Simulation summary

1. ordered Ga0.4Al0.6P (space group Cm, monoclinic): PBEsol lowest optical phonon at the zone centre (negative if imaginary) 90.41 cm⁻¹, mean electronic relative permittivity 9.180, long-wavelength refractive index (mean over directions) 3.030
2. cubic perovskite SrFeO3 (space group Pm-3m), +4.5% uniaxial strain along [001]: HISS lowest optical phonon at the zone centre (negative if imaginary) 148.1 cm⁻¹
3. Cu8Al (space group I4/mmm, tetragonal): PET-OMat-S (machine-learned potential) lowest optical phonon at the zone centre (negative if imaginary) 139.9 cm⁻¹
4. ordered Mg0.25Cd0.25Zn0.5O (space group Pmm2, orthorhombic): MACE-MPA-0 (machine-learned potential) lowest optical phonon at the zone centre (negative if imaginary) 72.90 cm⁻¹